Simulation summary

When MgYAu2 (space group Amm2, No. 38) is calculated with PBEsol, the longitudinal sound velocity vl (polycrystalline) is 3.410 km/s, the aggregate shear-wave velocity VS is 1.575 km/s and the elastic Debye temperature θD is 190.7 K.